First-principles data

r2SCAN gives InGa7N8 (space group Cm) an average volume per atom of 12 Å3/atom.

PBEsol predicts that Cu3Co (space group Pmmm) has a lowest Γ-point phonon frequency excluding acoustic modes (imaginary reported as negative) of 122.7 cm⁻¹.

r2SCAN predicts that LiCd2GaTe4 (space group I-42m) (at 6 GPa) has a lowest Γ-point phonon frequency excluding acoustic modes (imaginary reported as negative) of 26.86 cm⁻¹, an average high-frequency dielectric constant of 7.123 and a directionally averaged long-wavelength refractive index of 2.669.

r2SCAN gives Cs2TiGe3O9 (space group P63/m) a shear modulus of 45.8 GPa, a Young's modulus of 113 GPa, a Poisson's ratio ν of 0.24, a theoretical density of 4.77 g/cm^3, a modulus of hydrostatic compression of 69.8 GPa and a universal anisotropy of 0.10.

r2SCAN with spin–orbit coupling gives CuTi4Se8 (space group F-43m) an orbital contribution to the Ti magnetic moment with spins oriented along the a axis of -0.003 μ_B.

r2SCAN predicts that ScMgZr2 (space group P4mm) has a reflectance at 450 nm of 55 %, a reflectance at 550 nm of 59 %, a reflectance at 633 nm of 61 % and a reflectance at 650 nm of 61 %.

AMSET (r2SCAN's bands fitted to HSE06's, with spin-orbit coupling) predicts that InGa12AlN14 (space group Pmm2) (temperature: 300, bands: hse06, carriers: holes, doping: 19) has an AMSET-predicted Seebeck coefficient α at nh = 10¹⁹ cm⁻³ and T = 300 K of 259 μV/K.

r2SCAN with spin–orbit coupling gives electrons in PdSO4 (palladium sulfate) (space group C2/c) (remark: The undoped crystal's own electrons and holes change the coefficient by 10 μV/K or more up to 10¹⁸ per cm³ at 900 K, and the second set's often at heavier doping and lower temperature too. Those values hang on the gap, and on giving electrons and holes the same relaxation time. r2SCAN usually makes a gap too narrow. HSE06 gives these bands a gap of 3.15 eV) a Seebeck coefficient α for a doping density of 1e+18/cm³ at 600 K of -747 μV/K, a Seebeck coefficient α for a doping density of 1e+19/cm³ at 600 K of -549 μV/K, a Seebeck coefficient α for a doping density of 1e+20/cm³ at 600 K of -351 μV/K and a Seebeck coefficient α for a doping density of 1e+21/cm³ at 600 K of -158 μV/K.

r2SCAN+rVV10 predicts that Au(111) on Sn-ended CaSnO3(010) (orthorhombic perovskite structure) (remark: this method failed a lab check: a work of adhesion's change between two substrates) has an interfacial cleavage energy of 1.17 J/m2, a Wad (capped at 2γ_metal) of 1.17 J/m2 and a Young contact angle θY of 92 deg.

r2SCAN+rVV10 predicts that SrY2Se4 (space group Cmcm) has an average on-site force constant of Sr of 67 N/m, an average on-site force constant of Y of 123 N/m and an average on-site force constant of Se of 94 N/m.

r2SCAN+rVV10 predicts that NbGeSb (space group P4/nmm) has a theoretical density of 8.39 g/cm^3, an energy relative to competing phases of -50 meV per atom, a cohesive energy of 4.95 eV per atom and a density of states at the Fermi level of 0.22 per eV per atom.

HSE06 predicts that KNaFe2Cl8 (space group C2/m) has a theoretical E_gap of 3.7 eV.

r2SCAN predicts that Ba4As2O (space group I4mm) has an a-axis length of 5.130 Å, a cell length c of 17.56 Å, a theoretical density of 5.140 g/cm^3, an avg. NN distance rNN of 2.887 Å and a smallest interatomic separation of 2.588 Å.

r2SCAN+rVV10 gives R-3m Ti8C5(0001) on P63mc GaN(0001)A, fit 2 a minimum interfacial distance of 1.94 Å and an interface dipole of -1.40 eV.

HSE06 gives YRu2P2 (space group I4/mmm) (remark: without LO-TO splitting) an ω_max(Γ) of 435 cm⁻¹.

HSE06 gives AgPd2Te3 (space group P-3m1) a theoretical E_gap of 0.0 eV.

r2SCAN+rVV10 predicts that PbIn2UCl8 (space group P2/m) has an electron band mass of 17.00 mₑ.

PBEsol predicts that InCu (space group P63/mmc) (at 20 GPa) has a lowest Γ-point phonon frequency excluding acoustic modes (imaginary reported as negative) of 145.9 cm⁻¹.

HSEsol predicts that Cs16NaCu15Se16 (space group C2/m) has a theoretical E_gap of 2.5 eV.

r2SCAN with spin–orbit coupling gives CaCu2S2 (space group P-3m1) a S (undoped, τ ∝ 1/DOS, 900 K) of -890 μV/K.

r2SCAN gives ScCo6As4 (space group P-6m2) a C11 of 285 GPa, a C12 of 104 GPa, a C13 of 106 GPa, a C33 of 259 GPa and a C44 of 79.0 GPa.

r2SCAN predicts that La2HfO4 (space group P63/mmc) (remark: the magnetic order is undecided) has a highest magnetic moment on any atom of 0.05 μ_B, a Js of 0.04 T and an absolute spin polarisation at the Fermi level of 6 %.

HSE06 predicts that KTP-type potassium vanadyl phosphate has a theoretical minimum direct energy gap of 2.86 eV.

r2SCAN+rVV10 gives RbAgSe (space group P63/mmc) a theoretical E_gap of 0.6 eV.